First-principles data

PBE+U predicts that rhombohedral BeZnS2 (space group R3m, No. 160) has a cell volume (hexagonal axes, Z = 3) of 208.4 Å³.
LDA gives hexagonal ZnPb3 (space group P6_3/mmc, No. 194) a unit cell volume of 208.6 Å³ and a number of atoms in the cell of 8.
r²SCAN gives orthorhombic Ni5B3 (space group Pnma, No. 62) a cell volume V (32 atoms) of 278.4 Å³.
MS1 predicts that orthorhombic magnesium orthogermanate (space group Cmc2_1, No. 36) has a unit-cell volume of 264.5 Å³ and a number of formula units Z of 4.
r²SCAN predicts that tetragonal Fe4Zn3 (space group I4/mmm, No. 139) (remark: doubtful) has a unit cell volume (Z = 2) of 177.2 Å³ and a volume per atom of 12.66 Å³.
r2SCAN+rVV10 gives AlSCl (space group Pca21) a volume of the conventional unit cell of 284.3 Å³, a number of atoms in the cell of 12 and a volume per atom of 23.69 Å³.
MACE-MPA-0 (machine-learned potential) gives Pb2HfSnO6 (space group Amm2) a volume of the unit cell (Z = 2) of 288.4 Å³.
MS2 gives wolframite indium tantalate a unit cell volume of 144.8 Å³ and a number of formula units Z of 2.
r2SCAN+rVV10 gives orthorhombic Ca2HgAs2 (space group Cmc2_1, No. 36) a unit cell volume of 498.0 Å³ and a number of atoms in the cell of 20.
PET-OMat-S (machine-learned potential) gives Ru2Ir (space group P-6m2) a unit-cell volume of 84.06 Å³ and a number of atoms in the cell of 6.
rev-vdW-DF2 predicts that hexagonal ScNiSi (space group P-62m, No. 189) has a cell volume (9 atoms) of 130.6 Å³.
rSCAN predicts that cubic Sc7In (space group Fm-3m, No. 225) has a cell volume V of 772.3 Å³, a number of formula units Z of 4 and a volume per atom of 24.13 Å³.
PBE predicts that cubic V6PtSi (space group Pm-3, No. 200) has a unit-cell volume (8 atoms) of 107.9 Å³.
PBEsol predicts that MnGa (space group P213) has a unit cell volume (Z = 4) of 103.8 Å³.
HSE06 predicts that rhombohedral Au2SbSe (space group R-3m, No. 166) has a unit-cell volume (hexagonal axes, 12 atoms) of 259.4 Å³.
r²SCAN predicts that rhombohedral NaLiBi2Te4 (space group R-3m, No. 166) has a volume of the conventional unit cell (hexagonal axes) of 755.8 Å³ and a number of formula units Z of 3.